As measured, MgAg (Pm-3m) has a formation enthalpy of -37 kJ/mol. SCAN gives B2 MgAg [Pm-3m] an E<sub>f</sub> of -0.28 eV/atom.

Measurements on LaHO2 (P21/m) find a refractive index of 1.798 (at 589 nm). DFT-r2SCAN predicts that LaHO<sub>2</sub> [P2<sub>1</sub>/m] has a minimum optical phonon frequency ω<sub>min</sub> at the Γ point (imaginary modes negative) of -173.4 1/cm, an average high-frequency dielectric constant of 3.622 and a zero-frequency electronic refractive index (directional average) of 1.903.

DFT-r2SCAN predicts that PaIr<sub>3</sub> [Pm-3m] has a bulk elastic modulus of 275 GPa.

SevenNet-l3i5 (machine-learned potential) gives Ti2SiN [R3m] a mean atomic volume of 12.5 Å3/atom.

DFT-PBEsol predicts that MgHfZn<sub>2</sub> [Pmmn] has a mean atomic volume of 17.7 Å3/atom.

DFT-r2SCAN gives ZrRh<sub>2</sub>Pd [P4/mmm] a partial DOS of Zr 4d states at E<sub>F</sub> per eV and Zr atom of 0.39, a partial DOS of Rh 4d states at E<sub>F</sub> per eV and Rh atom of 1.12 and a partial DOS of Pd 4d states at E<sub>F</sub> per eV and Pd atom of 0.60.

r2SCAN+rVV10 predicts that C4H6NiS6 [P21/c] has a hole eff. mass (a direction) of 1.7 m₀, a m<sub>h</sub>* (∥ b) of 2.3 m₀ and a hole effective mass perpendicular to the ab plane of 12 m₀.

DFT-r2SCAN predicts that Zr3NiCu2 [Cmmm] has an average partial charge on zirconium by Bader partitioning of 1.27 e, an average partial charge on nickel by Bader partitioning of -1.49 e and an average partial charge on copper by Bader partitioning of -1.16 e.

r2SCAN+rVV10 gives Mo(110) on Ta-ended Ta2N(10−11) (ε-Fe2N structure) a W<sub>sep</sub> of 4.85 J/m^2, an adhesion work (no more than twice the surface energy of the metal) of 4.85 J/m^2, a wetting angle of 64.0 deg and an interfacial separation of 1.86 Å.

DFT-r2SCAN predicts that NaCa<sub>2</sub>LaO<sub>4</sub> [P2/m] has an average electron effective mass of 0.71 m₀.

PET-OMat-S (machine-learned potential) gives K3P [P63/mmc] (+3.6% biaxial strain in the (0001) plane, other dimensions held) a strain energy of 9.468 meV/atom and a mean in-plane normal stress in the tension-positive convention of 1.060 GPa.

mBJ predicts that platinum-site manganese in platinum pernitride [Pa-3] (Mn doping level: 6.25%) has a M<sub>tot</sub> per cell of 3 μ_B and a largest single-site spin moment (m<sub>max</sub>) of 2.804 μ_B.

DFT-r2SCAN predicts that W<sub>3</sub>MoO<sub>12</sub> [I4mm] (+1.2% strain applied along the [100] axis) has a median optical transition energy E<sub>med</sub> of 4.692 eV, a strain energy of 2.919 meV/atom and a uniaxial stress σ (positive in tension) of 5.789 GPa.

DFT-HSE06 gives GeNi<sub>6</sub>Ga [P4/mmm] a theoretical band gap of 0.00 eV.

r2SCAN with HSE06 band edges gives Ni2Si on Si(110), with segregated Au (remark: this method failed its lab check) an electron Schottky barrier of 0.51 eV and a hole Schottky barrier of 0.60 eV.

DFT-r2SCAN predicts that Ta4W3Ir [Pmmm] has a shear modulus of 109 GPa, an E-modulus of 289 GPa, a Poisson coefficient of 0.32, a theoretical density of 18.3 g cm⁻³, a bulk modulus (K) of 268 GPa and a universal anisotropy index A^U of 0.08.

DFT-PBEsol predicts that La<sub>2</sub>Te<sub>2</sub>HF [P-6m2] has a bulk elastic modulus of 71 GPa.

DFT-HSE06 gives a hydrogen interstitial next to nitrogen-site phosphorus in wurtzite gallium nitride [P6<sub>3</sub>mc] a metastable (0/-) CTL above the VBM of 2.09 eV and a metastable (0/-) CTL below the CBM of 1.11 eV.

DFT-PBEsol gives Hf<sub>2</sub>Nb<sub>3</sub>N<sub>4</sub> [P-3m1] (remark: without LO-TO splitting) a highest-frequency Γ mode without LO–TO splitting of 560 1/cm.

r2SCAN shifted to the HSE06 gap predicts that Rb<sub>4</sub>Mg<sub>2</sub>PbSn [Amm2] has a theoretical blueshift of the absorption onset from the bandgap of 0.49 eV, a direct-transition absorption onset at α = 10 × 10⁴ cm⁻¹ of 1.41 eV, a direct-transition absorption coefficient α(589 nm) of 71 per μm and an ideal solar cell efficiency for a 0.5 μm thick absorber with direct absorption only of 2.3 %.

r2SCAN+U predicts that Na<sub>2</sub>TiV<sub>2</sub>O<sub>6</sub> [C2/m] has an average electron effective mass of 2.70 m₀.

DFT-r2SCAN gives Ta<sub>2</sub>Se [P4/nmm] an electrical resistivity at 300 K of 140.0 μΩ cm.

r2SCAN+U predicts that Ca3V2Si3O12 [P-1] has a bulk elastic modulus of 156 GPa.

DFT-r2SCAN gives Sr2GaSi2 [C2/m] an average partial charge on strontium by Bader partitioning of 1.32 e, an average partial charge on gallium by Bader partitioning of -0.58 e and an average partial charge on silicon by Bader partitioning of -1.03 e.

r2SCAN+rVV10 predicts that hexagonal TaB<sub>2</sub>(10-11) on top of tetragonal CuAl<sub>2</sub>(110) has a W<sub>sep</sub> of 2.47 J/m^2, a minimum interfacial distance of 2.17 Å and a contact potential V<sub>c</sub> of 0.05 eV.

DFT-r2SCAN predicts that Mn<sub>2</sub>ZnN [Cmcm] has a net magnetization of 0.00 μB/atom.

r2SCAN+rVV10 predicts that Ba<sub>2</sub>N<sub>2</sub>Te [C2/c] has a maximum integrated spin magnetization within an atomic sphere of 0.24 μ_B and an energy by which the best altermagnetic configuration is favored over the best non-altermagnetic one of -54 meV per magnetic atom.

DFT-PBEsol gives Cu<sub>2</sub>HgTiSSe<sub>3</sub> [Cm] (+1.5% shear, axes [001] and [010]) a minimum optical phonon frequency ω<sub>min</sub> at the Γ point (imaginary modes negative) of 33.25 1/cm.

DFT-r2SCAN predicts that EuNi2 [Fd-3m] has a real part of the dielectric function at 633 nm of -1.5 and an ε″(633 nm) of 23.

r2SCAN + SOC predicts that holes in K2Se2 [P-62m] (remark: The undoped crystal's own electrons and holes change the coefficient by 10 μV/K or more up to 10¹⁹ per cm³ at 900 K, and the second set's often at heavier doping and lower temperature too. Those values, of which some even have their sign reversed, hang on the gap, and on giving electrons and holes the same relaxation time. r2SCAN usually makes a gap too narrow. HSE06 gives these bands a gap of 1.54 eV) has a Seebeck coefficient S at room temperature and doping concentration 1e+18 cm⁻³ of 564 μV/K, a Seebeck coefficient S at room temperature and doping concentration 1e+19 cm⁻³ of 366 μV/K, a Seebeck coefficient S at room temperature and doping concentration 1e+20 cm⁻³ of 181 μV/K and a Seebeck coefficient S at room temperature and doping concentration 1e+21 cm⁻³ of 60 μV/K.

DFT-PBEsol predicts that Cu<sub>6</sub>SnWSe<sub>4</sub>S<sub>4</sub> [Imm2] (+0.8% equibiaxial strain in (010)) has a minimum optical phonon frequency ω<sub>min</sub> at the Γ point (imaginary modes negative) of 47.34 1/cm.

HSEsol predicts that HgIn2GeAs4 [I-42m] has an E<sub>f</sub> of -0.18 eV/atom.